With r2SCAN+rVV10, we obtain for monoclinic BiY$_{6}$Sb$_{3}$Te$_{2}$ (space group #12) a V$_{zz}$(Bi) of 3.32 ×10²¹ V/m², a (V$_{xx}$ − V$_{yy}$)/V$_{zz}$ at the Bi site of 0.22, a magnitude of the Bi quadrupole coupling constant of 33.9 MHz, a frequency of the uppermost Bi NQR line of 5.62 MHz, a V$_{zz}$(Te) of 1.04 ×10²¹ V/m² and a (V$_{xx}$ − V$_{yy}$)/V$_{zz}$ at the Te site of 0.32. Calculations on orthorhombic ZnSr$_{2}$Si (space group #38) with r2SCAN yield a V$_{zz}$(Zn) of 7.55 ×10²¹ V/m², a (V$_{xx}$ − V$_{yy}$)/V$_{zz}$ at the Zn site of 0.59, a magnitude of the Zn quadrupole coupling constant of 22.3 MHz, a frequency of the uppermost Zn NQR line of 6.31 MHz, a V$_{zz}$(Si) of 1.75 ×10²¹ V/m² and a (V$_{xx}$ − V$_{yy}$)/V$_{zz}$ at the Si site of 0.96.